Computed values

Calculations on CuAuF4 in P-1 with r2SCAN yield a maximum phonon frequency of 563 cm^-1, a maximum ωLO(Γ) of 563 cm^-1, an average phonon frequency of 235 cm^-1, a Debye temp. (from avg. phonon frequency) of 452 K, a width of the largest phonon bandgap of 9 cm^-1 and a zero-point energy of 43.8 meV atom⁻¹.